TlMnCrO6 (C2) was studied in r2SCAN+U shifted to the HSE06 gap, where its refractive index n (λ → ∞) equals 3.28, its electronic part of the relative permittivity (εel) equals 10.8, its refractive index at 589 nm equals 2.88, its static electronic birefringence equals 0.412, its optical birefringence at 589 nm equals 0.763 and its direct-transition absorption onset at α = 1 × 10⁴ cm⁻¹ equals 1.35 eV.

Ca₂PF (R3̄m) was studied in r2SCAN, where its D_calc equals 2.59 g/cm^3, its decomposition energy ΔEd (compound minus competing phases) equals 214 meV per atom and its cohesive energy (E_coh) equals 4.33 eV atom⁻¹.